DFT results

Q: What does DFT-r2SCAN give for rhombohedral Sc3S2 (space group R-3c)?
A: The formation energy is -1.60 eV/atom.

Q: What does DFT-r2SCAN give for hexagonal Ta12Al3C8 (space group P63/mcm)?
A: The formation energy is -0.67 eV/atom.

Task: estimate the DFT-r2SCAN result for orthorhombic Pd4AuGa (space group Cmmm).
Answer: formation energy -0.31 eV/atom

Q: What does AM05 give for rhombohedral Li3NbSeTe3 (space group R3m)?
A: The formation energy is -0.64 eV/atom.